At the DFT-HSE06 level, In2Al2NP3 (space group C2) shows an average distance from the In site to its first coordination shell of 2.252 angstrom.
At the DFT-r2SCAN level, La2PdPtIn2N2 (space group P2_1/m) shows an average distance from the In site to its first coordination shell of 2.245 angstrom.